Calculated properties

formula & space group & method & remark & result \\
\hline
Cl3ORe & P2/m, #10 & DFT-r2SCAN & - & cell volume V (Z = 2) 223.6 Å³ \\
AuO4Sr2 & I4/mmm, #139 & HISS & - & cell volume V 202.8 Å³; number of atoms in the cell 14 \\
NiAs-type AlP & - & OFR2 & - & cell volume V 63.92 Å³; number of atoms in the cell 4 \\
Pt2Pu & Fd-3m, #227 & DFT-HSE06 & - & cell volume V (24 atoms) 452.4 Å³ \\
L12 Pt3Sc & Pm-3m, #221 & DFT-HSE06 & - & cell volume V 62.56 Å³; number of formula units Z 1; volume per atom 15.64 Å³ \\
In3LaPt & I4mm, #107 & DFT-PBEsol & - & cell volume V (Z = 2) 241.7 Å³ \\
BaMnP & P4/nmm, #129 & SevenNet-0 (machine-learned potential) & - & cell volume V (Z = 2) 148.0 Å³ \\
C3Ga2Ta5 & R-3m, #166 & DFT-r2SCAN & - & cell volume V (hexagonal axes) 405.9 Å³; number of formula units Z 3 \\
Ba3Cl2O5Tb2 & I4/mmm, #139 & SevenNet-l3i5 (machine-learned potential) & - & cell volume V (24 atoms) 507.7 Å³; volume per atom 21.16 Å³ \\
GaMn2NPd & P4/mmm, #123 & DFT (LDA) & not the ground state & cell volume V 57.80 Å³; number of atoms in the cell 5; volume per atom 11.56 Å³ \\
O5SiW & Pm, #6 & DFT-PBEsol & - & cell volume V (Z = 1) 94.72 Å³; volume per atom 13.53 Å³ \\
Ru6Ge2Si & P-62m & r2SCAN+rVV10 & - & cell volume V (Z = 1) 120.6 Å³ \\
Ga3La2Si & P6/mmm, #191 & DFT-r2SCAN & - & cell volume V 277.8 Å³; number of formula units Z 2 \\
GaPd2Pt3 & Cm, #8 & DFT-r2SCAN & - & cell volume V 538.2 Å³; number of formula units Z 6 \\
La2AgAuGa4 & Amm2 & DFT-r2SCAN & - & cell volume V 338.5 Å³; number of atoms in the cell 16 \\
Zr2AuAg & P4mm & TM & - & cell volume V 78.36 Å³; number of atoms in the cell 4; volume per atom 19.59 Å³ \\
As5B6Sb & Pm, #6 & PET-OMat-S (machine-learned potential) & - & cell volume V 176.4 Å³; number of atoms in the cell 12; volume per atom 14.70 Å³ \\
Sn2Se3 & R-3m & r2SCAN+rVV10 & - & cell volume V (hexagonal axes, Z = 6) 809.4 Å³ \\
InLaMgZn2 & I-4m2, #119 & DFT-PBEsol & - & cell volume V 218.4 Å³; number of formula units Z 2 \\
LaMn3Ti2 & P4/mmm, #123 & DFT-PBEsol & - & cell volume V (Z = 1) 93.94 Å³ \\
Cl6Rb2Ta & Fm-3m, #225 & DFT (LDA) & - & cell volume V (Z = 4) 892.5 Å³ \\
MnP-type IrSi & Pnma & DFT-r2SCAN & - & cell volume V 113.0 Å³; number of atoms in the cell 8 \\
LaO6RuSr2 & R-3, #148 & DFT-PBEsol & not the ground state & cell volume V (hexagonal axes, 30 atoms) 435.2 Å³ \\
cubic antiperovskite Ca3GeO & - & DFT-r2SCAN & - & cell volume V (Z = 1) 104.8 Å³; volume per atom 20.97 Å³ \\
LiGaTe2 & I-42d & r2SCANh & - & cell volume V 982.4 Å³; number of atoms in the cell 32 \\
C2PbSi & P3m1, #156 & PET-OMAD-S (machine-learned potential) & - & cell volume V (8 atoms) 112.1 Å³ \\
NiAuBi3 & P21/m & optB86b-vdW & - & cell volume V (10 atoms) 246.5 Å³; volume per atom 24.65 Å³ \\
O4SnW & P4/mmm, #123 & DFT-PBE & - & cell volume V 64.96 Å³; number of atoms in the cell 6 \\
Au4Ti & I4/m, #87 & HSEsol & - & cell volume V (Z = 2) 163.8 Å³ \\
Ag3BGa2O12Zn6 & I222, #23 & DFT-r2SCAN & - & cell volume V (48 atoms) 569.9 Å³ \\
BrF3PdTl2 & Amm2, #38 & DFT-HSE06 & - & cell volume V (14 atoms) 331.8 Å³ \\
AlAs4GaIn2 & Cm, #8 & DFT-PBE & - & cell volume V (16 atoms) 423.8 Å³ \\